DFT results

Task: estimate the Meep, on r2SCAN with the gap of HSE06 result for ilmenite-type SnMnO3.
Answer: wire-grid extinction ratio at 248 nm 6.0 dB and wire-grid transmittance at 248 nm 78 %

Q: What does Meep, on r2SCAN give for magnesium zirconium nitride (MgZr4N5) (C2/m)?
A: The wire-grid extinction ratio at 248 nm is 20.5 dB and the wire-grid transmittance at 248 nm is 53 %.